Calculated properties

formula & functional & remark & result \\
\hline
Ni$_{3}$S$_{2}$(10$\bar{1}$1) grown on Sb$_{2}$S$_{3}$(100) & r²SCAN+rVV10 & this method failed a lab check: work of separation & work of separation 0.45 J/m² \\
HfH$_{2}$(101) grown on AgAlTe$_{2}$(110) & r²SCAN+rVV10 & this method failed a lab check: work of separation & work of separation 1.05 J/m² \\
R-3m Sb2Te3(0001) on P21 HfZrO4(001) [ferroelectric hafnia (100)] & r²SCAN+rVV10 & - & work of separation 0.34 J/m²; shortest distance across 3.21 Å; interface dipole -0.39 eV \\
BaF$_{2}$(110) grown on La$_{2}$Zr$_{2}$O$_{7}$(110) & r²SCAN+rVV10 & - & work of separation 0.64 J/m²; shortest distance across 2.25 Å; interface dipole -0.90 eV \\
TlSbTe$_{2}$(0001) grown on BaI$_{2}$(001) & r²SCAN+rVV10 & - & work of separation 0.294 J/m²; shortest distance across 3.32 Å; interface dipole 0.00775 eV \\
Fm-3m Al(111) on Cmcm NbB(111) & r²SCAN+rVV10 & - & work of separation 3.28 J/m²; shortest distance across 2.20 Å; contact potential -0.0942 eV \\
V$_{2}$AlC(0001) grown on LiO(11$\bar{2}$0) & r²SCAN+rVV10 & this method failed a lab check: work of separation & work of separation 7.23 J/m² \\
RbLuO$_{2}$(0001) grown on AlInN$_{2}$(100) [wurtzite (11-20)] & r²SCAN+rVV10 & - & work of separation 0.39 J/m²; shortest distance across 3.11 Å; interface dipole -2.75 eV \\
WTe$_{2}$(001) grown on V$_{3}$S(110) & r²SCAN+rVV10 & - & work of separation 1.30 J/m²; shortest distance across 2.59 Å; contact potential 1.01 eV \\
cubic BN(110) grown on TiO$_{2}$(112) (I4$_{1}$/amd), fit 2 & r²SCAN+rVV10 & - & work of separation 0.683 J/m²; shortest distance across 1.46 Å; interface dipole 0.766 eV \\
Ni$_{3}$Se$_{2}$(10$\bar{1}$1) grown on SnF$_{3}$(100) & r²SCAN+rVV10 & this method failed a lab check: work of separation & work of separation 0.46 J/m² \\
Zr$_{2}$N$_{2}$S(0001) grown on Na$_{3}$OCl(100) & r²SCAN+rVV10 & - & work of separation 1.32 J/m²; shortest distance across 2.06 Å; interface dipole 2.31 eV \\
cubic GeTe(111) grown on CaZn$_{2}$P$_{2}$(0001) & r²SCAN+rVV10 & - & work of separation 0.57 J/m²; shortest distance across 2.51 Å; interface dipole -0.38 eV \\
AgAlS$_{2}$(110) grown on CaSnF$_{6}$(01$\bar{1}$2) & r²SCAN+rVV10 & - & work of separation 0.56 J/m²; shortest distance across 1.79 Å; interface dipole 0.52 eV \\
BiSe$_{2}$(100) grown on FeSe$_{2}$(101) & r²SCAN+rVV10 & - & work of separation 0.670 J/m²; shortest distance across 2.41 Å; interface dipole 0.667 eV \\
I4/mcm Ba3SiO5(110) on P2/c YTaO4(001) & r²SCAN+rVV10 & - & work of separation 1.77 J/m²; shortest distance across 2.14 Å; interface dipole -2.39 eV \\